Q: What does r²SCAN+rVV10 give for Cs2H2Po (C2/c)?
A: The valence-band separation E_v1 − E_v2 is 0.00 eV.

Q: What does r2SCAN meta-GGA give for Sc2MgNi2 (Immm)?
A: The DOS(E_F) is 0.73 per eV per atom.